DFT (r2SCAN) run on Co2Si-type Sr2Ge finished: hydrogenic donor binding energy = 7.7 meV, donor Bohr radius = 37.0 Å, total (electronic + ionic) dielectric constant ε0 for screening of a point charge = 24.8